DFT results

According to r2SCAN meta-GGA, LiMgCl3 (space group C2/m) has an electron effective mass along a direction 4° from [101] of 0.41 m_0, a m_e* along b of 0.44 m_0 and an electron effective mass along a direction 4° from [10−1] of 0.47 m_0.
According to r2SCAN meta-GGA, rhombohedral BaIn2As2O7 (space group R32, No. 155) has an effective mass of conduction electrons within the a–b plane of 1.6 m_0 and a m_e*[001] of 1.1 m_0.
At the r2SCAN meta-GGA level, Tl3AgF6 (space group C2/m) shows a m_e* along b of 3.2 m_0, an electron eff. mass (6° off the (100) normal) of 4.3 m_0 and a m_e* (6° from [001]) of 9.3 m_0.
At the r2SCAN meta-GGA level, rhombohedral Ba2AlNbS6 (space group R-3m, No. 166) shows an effective mass of conduction electrons within the a–b plane of 0.60 m_0 and a m_e*[001] of 0.32 m_0.
At the r2SCAN meta-GGA level, monoclinic AcTiO3Cl (space group C2/m, No. 12) shows a m_e* along b of 5.8 m_0 and an electron mass parallel to the a-axis of 14 m_0.
At the r²SCAN+rVV10 level, monoclinic (H3O)ClO4 (space group P21/c, No. 14) shows a conduction-band effective mass at 3° from the a axis of 0.53 m_0, a m_e* along b of 0.63 m_0 and an electron m* at 3° relative to the a–b plane normal of 0.68 m_0.
According to r²SCAN+U+rVV10, monoclinic RbMnSnBr5 (space group C2/c, No. 15) has a m_e* (11° from [001]) of 1.6 m_0, a m_e* along b of 1.8 m_0 and an electron eff. mass (11° off the (100) normal) of 2.0 m_0.
At the r2SCAN meta-GGA level, orthorhombic KSr2RuO5 (space group Immm, No. 71) shows an electron mass parallel to the a-axis of 1.2 m_0 and a m_e*[001] of 27 m_0.
According to r²SCAN+rVV10, orthorhombic C4H8Cl3MnN (space group Cmc21, No. 36) has an electron mass parallel to the a-axis of 6.9 m_0.
At the r²SCAN+rVV10 level, monoclinic Tl3Sr2US6 (space group C2/m, No. 12) shows an electron mass parallel to the a-axis of 1.9 m_0 and a m_e* along b of 23 m_0.
At the r²SCAN+rVV10 level, triclinic C11H15N5S (space group P-1, No. 2) shows a conduction-band effective mass at 10° from the a axis of 1.2 m_0, an electron effective mass along a direction 13° from [111] of 8.7 m_0 and an electron effective mass along a direction 6° from [01−1] of 43 m_0.
At the r²SCAN+rVV10 level, FrAg2Br3 (space group Cmcm) shows a m_e* along b of 0.31 m_0, an electron mass parallel to the a-axis of 0.32 m_0 and a m_e*[001] of 0.34 m_0.
According to r²SCAN+rVV10, triclinic C12H11F3N6 (space group P-1, No. 2) has a m_e* (7° from [001]) of 5.9 m_0 and a conduction-band effective mass at 8° from the a axis of 46 m_0.
According to r2SCAN meta-GGA, tetragonal Sm2ReO5 (space group P4/n, No. 85) has an effective mass of conduction electrons within the a–b plane of 0.90 m_0 and a m_e*[001] of 2.0 m_0.
According to r2SCAN meta-GGA, triclinic Bi2O(SO4)2 (space group P-1, No. 2) has an electron mass parallel to the a-axis of 1.1 m_0 and a m_e* (3° from [001]) of 7.7 m_0.
According to r²SCAN+rVV10, monoclinic C14H10Cl3NO4 (space group C2, No. 5) has a m_e* (6° from [001]) of 12 m_0.